{"formula": "NaH(100)/CsICl₂(011̄2) junction", "xc": "r2SCAN+rVV10", "work of separation W_sep [J m⁻²]": 0.152, "minimum interfacial distance [angstrom]": 2.87, "dipole potential step across the interface [eV]": -0.370}
{"formula": "Fm-3m RbH(100) on P212121 KAs(001)", "xc": "r2SCAN+rVV10", "work of separation W_sep [J m⁻²]": 0.25, "minimum interfacial distance [angstrom]": 2.84, "dipole potential step across the interface [eV]": -0.14}
{"formula": "Mg3AuIn", "sg": "Pm-3m", "xc": "r²SCAN", "occupation n_5d per Au atom": 9.8, "normalized first moment of the occupied Au 5d projected density of states about E_F [eV]": -5.15, "occupation n_5s per In atom": 1.7, "normalized first moment of the occupied In 5s projected density of states about E_F [eV]": -5.76, "occupation n_5p per In atom": 3.5, "normalized first moment of the occupied In 5p projected density of states about E_F [eV]": -2.79}
{"formula": "AuAl", "sg": "Pnma", "case": "Ag(Au) center, 6.25% Ag substitution", "xc": "r²SCAN", "remark": "doubtful: the cells may differ in a second way, such as a distortion that only some of them made, so their differences needn't come from the stated change", "density of states N(E) averaged over approximately E_F ± 0.4 eV [states/eV per atom]": 0.230}
{"formula": "monoclinic gallium sesquioxide", "case": "(F(O) + Sn(Ga)) complex", "xc": "HSE", "complex binding energy for Fermi level at the host's own trapped hole's level (energy released on pairing) [eV]": -0.77, "complex binding energy for E_F at midgap (energy released on pairing) [eV]": -0.77, "complex binding energy for E_F at the CBM (energy released on pairing) [eV]": 0.01, "complex binding energy for neutral pair from neutral constituents (energy released on pairing) [eV]": 0.01}
{"formula": "Na₄SbI", "sg": "I4₁/amd", "xc": "r2SCAN+rVV10", "energy above hull (E_hull) [meV/atom]": 54, "cohesion energy [eV atom⁻¹]": 2.27, "ρ [g/cm^3]": 2.79, "formation enthalpy with spin-orbit coupling [eV atom⁻¹]": -0.806}
{"formula": "Hg₂F₅", "sg": "P1̄", "xc": "HSE", "magnitude of the largest Hg magnetic moment within atomic spheres [Bohr magnetons]": 0.33, "magnitude of the largest F magnetic moment within atomic spheres [Bohr magnetons]": 0.17}
{"formula": "Nb2PtAu2", "sg": "Immm", "xc": "r²SCAN", "real dielectric function ε_1(633 nm)": 1.3, "ε″(633 nm)": 25}